DFT results

At the r2SCAN level, Ba₂Pd₆SbP (R3̄m) shows a Sb quadrupolar coupling constant C_Q (absolute value) of 89.0 MHz, a highest nuclear quadrupole resonance frequency of antimony of 26.7 MHz, an EFG V_zz (P) of 2.92 ×10²¹ V/m² and an EFG asymmetry (P) of 0.00.
According to r2SCAN, TiV₄Cr (P2₁/m) has a net spin moment of 0.0 μ_B/atom.
According to r²SCAN with HSE06 band edges, interstitial S in Zn8Se7S (F-43m) (in the growth that favours it most) has a formation energy ΔE_f with the Fermi level at the center of the bandgap of 2.05 eV.
At the HSE06 level, a native oxygen interstitial in ScIn(BO₃)₂ (R3̄) shows a (1+/0) level relative to the valence band maximum of 0.69 eV, a (1+/0) level's depth below the conduction band minimum of 5.29 eV, a (0/2−) level relative to the valence band maximum of 2.81 eV and a (0/2−) level's depth below the conduction band minimum of 3.17 eV.
At the r²SCAN+rVV10 level, Na2SrOsCl8 (P2/m) shows a first-neighbor distance r(Os–Cl) of 2.31 Å, a first-neighbor distance r(Na–Cl) of 2.66 Å and a first-neighbor distance r(Sr–Cl) of 2.76 Å.
According to r2SCAN, Mg₂TiSiN₄ (Pmn2₁) has an enthalpy of formation of -1.4 eV atom⁻¹.
At the HSE06 level, ordered Ga₀.₂₅Al₀.₇₅P (P4̄3m) shows a calculated smallest direct band-gap energy E_g,dir of 2.31 eV, a calculated band gap with SOC of 2.28 eV, a density of 2.78 g/cm^3 and an energy relative to competing phases of 3 meV per atom.
According to r2SCAN, Cd₂WNbN₄ (P6̄m2) (P = 10 GPa) has a volume of 11 Å3/atom.
According to r2SCAN, Cu₂PdSe₃ (C2/m) has a spectral width of the hyperbolic regime of 0.00 eV and an average interband contribution to Im(ε) in the 800–2500 nm range of 30.
According to the study of adsorption in HSE06 (starting from r²SCAN's structures), the (110) face of Ho₃GaO₆ (Cmc2₁) (slab: large) (remark: at this coverage) has a DFT-HSE06 adsorption energy of atomic hydrogen of 1.123 eV.
At the r²SCAN+rVV10 level, 1L-WSi₂N₄ contacted by titanium(112̄0) shows a work per unit area to rigidly separate the interface of 0.717 J m-2, an interlayer distance of 2.41 Å, a WF of the contact of 3.33 eV and a vacuum level shift on adding the 2D layer of -0.355 eV.
According to r2SCAN, SrCaRh4Sn4 (Cmmm) (+3% uniaxial strain along [001], other dimensions held) has a lowest zone-center optical phonon frequency (negative if imaginary) of 56.05 cm-1.
At the r2SCAN level, rutile-type PdF2 (P42/mnm) shows a conduction-band effective mass of 1.90 mₑ.
At the r²SCAN+rVV10 with HSE06 band edges level, 1L-HfSe₂ contacted by Ti₃C₂Cl₂ (remark: this method failed a lab check: a barrier's change between two contacts, against spectra) shows a Schottky barrier Φ_n of 0.236 eV and a Schottky barrier Φ_p of 0.90 eV.
At the r²SCAN and HSE06 level, Gd₇YO₁₂ (I2₁2₁2₁) (remark: signs depend on the cell's orientation) shows an e14 of 0.00 C/m², an e25 of 0.00 C/m² and an e36 of 0.00 C/m².
At the r²SCAN+rVV10 shifted to the HSE06 gap level, NaPb₂GaBr₆ (R3) shows a n(0) of 2.12, a high-frequency dielectric constant ε_∞ of 4.50, a refractive index at 589 nm of 2.24, a long-wavelength birefringence of 0.011, a birefringence value (Δn) at λ = 589 nm of 0.010 and an Abbe number of 13.